Computed values

DFT (r2SCAN) predicts that Ni4CeB (P6/mmm, No. 191) (without spin polarization) has a heat of formation of -0.4 eV per atom.
DFT-PBEsol gives TiZrHf2N4 (P4mm, No. 99) a heat of formation of -1.9 eV per atom.
r2SCAN+rVV10 predicts that UNa2O4 (Cmmm, No. 65) has a heat of formation of -2.8 eV per atom. In experiments on UNa2O4 (α, Pbam), the formation enthalpy is -1897.3 kJ/mol (298.15 K, solution calorimetry).
DFT (r2SCAN) predicts that CaSiF6 (Fm-3m, No. 225) has a heat of formation of -3.8 eV per atom. Measurements on CaSiF6 (tetragonal) find a formation enthalpy of -2824 kJ/mol (298.15 K).